DFT results

According to PBE, Heusler TiRu2Al (Fm-3m) has a unit cell volume (16 atoms) of 227.0 Å³.
At the PBEsol level, ZrHgTe2 (R-3m) shows a unit cell volume (hexagonal axes) of 339.5 Å³ and a number of atoms in the cell of 12.
According to B3LYP, spinel Er2CdS4 has a unit cell volume (Z = 8) of 1445 Å³ and a volume per atom of 25.80 Å³.
At the r2SCAN level, NaCl-type ScS shows a unit cell volume (8 atoms) of 141.3 Å³.
At the optPBE-vdW level, tetragonal HfZrSi2O8 (I-4) shows a unit cell volume of 240.6 Å³, a number of atoms in the cell of 24 and a volume per atom of 10.03 Å³.
According to rev-vdW-DF2, MnSSe (P2/m) has a unit cell volume (Z = 2) of 110.9 Å³.
At the HSE06+D3 level, monoclinic Pb7BeTi12O32 (Cm) shows a unit cell volume (104 atoms) of 1374 Å³ and a volume per atom of 13.21 Å³.
At the r2SCAN+D4 level, trigonal Li4LaTe4 (P-3m1) shows a unit cell volume of 246.8 Å³ and a number of formula units Z of 1.
According to PET-MAD-S 1.6+D3(BJ) (machine-learned potential), tetragonal LiLuF4 (I41/a) has a unit cell volume of 270.7 Å³, a number of atoms in the cell of 24 and a volume per atom of 11.28 Å³.
At the PBE+D3(BJ) level, monoclinic SnPtS2Se2 (Pm) shows a unit cell volume (Z = 1) of 127.1 Å³ and a volume per atom of 21.19 Å³.
According to PBEsol, chalcopyrite CuGaSe2 has a unit cell volume of 343.5 Å³, a number of formula units Z of 4 and a volume per atom of 21.47 Å³.
According to r2SCAN, orthorhombic MoTcRh2 (Pmm2) has a unit cell volume of 56.52 Å³ and a number of formula units Z of 1.
According to PBEsol, tetragonal ThCu2Si2 (I4/mmm) has a unit cell volume of 161.6 Å³ and a number of formula units Z of 2.
At the r2SCAN level, tetragonal Y4ZrIr5 (P4/mmm) shows a unit cell volume (10 atoms) of 195.4 Å³ and a volume per atom of 19.54 Å³.
According to HSEsol, Al5As3S3 (Cm) has a unit cell volume of 484.2 Å³ and a number of formula units Z of 2.
According to PBEsol, hexagonal TaWCo6 (P-6m2) has a unit cell volume (Z = 1) of 90.28 Å³.